Calculated properties

Formula & Space group & Case & Theory & Mean electron mass by G0W0 [mₑ] \\
\hline
zinc-blende beryllium selenide & F$\bar{4}$3m & start: r²SCAN, carriers: electrons & G0W0@r2SCAN, with spin-orbit coupling where it matters, averaged at 300 K, over all directions & 0.35 \\